Simulation summary

Crystal  Space group  Functional  Remark  Magnetic moment per formula unit [μB]
CaAu4In  Cmmm, no. 65  r2SCAN  -  0.00
C6H23N3NiO7S  P-1, no. 2  rVV10  another spin order may be lower  2.00